{"compound": "AlMnRbTe₃", "space_group": "Cmcm", "method": "r²SCAN+rVV10 shifted to the HSE06 gap", "calculated E_onset − E_g [eV]": 1.27, "absorption threshold for vertical transitions at α = 10 μm⁻¹ [eV]": 2.99, "α_direct at λ = 589 nm [per μm]": 0.081, "maximum theoretical PV efficiency for a 0.5-micrometer-thick absorber (direct absorption only) [%]": 6.6}
{"compound": "AlCs₄Ga₅", "space_group": "C2", "method": "r²SCAN shifted to the HSE06 gap", "calculated E_onset − E_g [eV]": 0.26, "α_direct at λ = 589 nm [per μm]": 33, "maximum theoretical PV efficiency for a 0.5-micrometer-thick absorber (direct absorption only) [%]": 14.1}